Calculated properties

| crystal | symmetry | method | atomic volume [Å^3/atom] |
|---|---|---|---|
| monoclinic SrMnGeO5 | C2/c | r2SCAN+U | 12.1 |
| monoclinic C20H12F2N4O4 | Cc | rVV10 | 9.8 |